DFT results

crystal	symmetry	method	result
Fe3Zn	Pm-3m	r2SCAN meta-GGA	volume of the unit cell 48.37 Å³; number of formula units Z 1
Na4GaAl2Si3O12Cl	Cc	r2SCAN meta-GGA	volume of the unit cell 1406 Å³; number of atoms in the cell 92
Mg2PbZn3Te6	P3m1	DFT (PBEsol)	volume of the unit cell 385.9 Å³; number of atoms in the cell 12
Zn4Cu3	I4/mmm	r2SCAN meta-GGA	volume of the unit cell 178.0 Å³; number of atoms in the cell 14; volume per atom 12.72 Å³
TmAsS	Pnma	r2SCAN meta-GGA	volume of the unit cell 238.7 Å³; number of atoms in the cell 12
GeHfO4	P-6m2	MACE-MPA-0 (machine-learned potential)	volume of the unit cell 307.8 Å³; number of formula units Z 2; volume per atom 25.65 Å³
CoFe	R-3m	PET-OMat-S (machine-learned potential)	volume of the unit cell (hexagonal axes, 6 atoms) 67.94 Å³
galenobismutite (PbBi2S4)	-	HSEsol	volume of the unit cell (28 atoms) 682.9 Å³
La4Ag6O4Se5	I4/mmm	DFT (PBE)	volume of the unit cell (Z = 2) 781.7 Å³; volume per atom 20.57 Å³
RhPtZnIn	Pmmm	r2SCAN meta-GGA	volume of the unit cell (Z = 1) 61.67 Å³; volume per atom 15.42 Å³
Li2MnF6	Cmmm	DFT (PBEsol)	volume of the unit cell 389.8 Å³; number of atoms in the cell 36; volume per atom 10.83 Å³
LaGaOSe2	Pca21	r2SCAN meta-GGA	volume of the unit cell (Z = 4) 441.0 Å³
HfSi2O6	C222	r2SCAN+SOC	volume of the unit cell (18 atoms) 302.9 Å³
NaSr3GaSb2Te2	P21/c	r2SCAN+rVV10	volume of the unit cell (36 atoms) 1201 Å³
Cs3Ce3ThTe8	R-3m	r2SCAN+rVV10	volume of the unit cell (hexagonal axes) 1997 Å³; number of atoms in the cell 45
AcIr2In2	P4/nmm	r2SCAN meta-GGA	volume of the unit cell 229.3 Å³; number of formula units Z 2; volume per atom 22.93 Å³
Cd2SeTe	P3m1	PET-MAD-S 1.6 (machine-learned potential)	volume of the unit cell 128.2 Å³; number of formula units Z 1
SnSi3O8	P3221	HSE06 hybrid DFT	volume of the unit cell 514.1 Å³; number of formula units Z 3
Zr3Zn3O	Fd-3m	r2SCAN meta-GGA	volume of the unit cell 1764 Å³; number of formula units Z 16
LuB2C2	I4/mcm	rev-vdW-DF2	volume of the unit cell (Z = 4) 193.5 Å³
NbWS4	P-6m2	optB88-vdW	volume of the unit cell (6 atoms) 113.6 Å³
LaMg3Pd	P21/m	r2SCAN meta-GGA	volume of the unit cell 238.7 Å³; number of formula units Z 2
PtCoAl	P-62m	MACE-MPA-0 (machine-learned potential)	volume of the unit cell 122.3 Å³; number of atoms in the cell 9; volume per atom 13.59 Å³
ilmenite lithium niobate	-	r2SCAN meta-GGA	volume of the unit cell (hexagonal axes, Z = 6) 334.2 Å³; volume per atom 11.14 Å³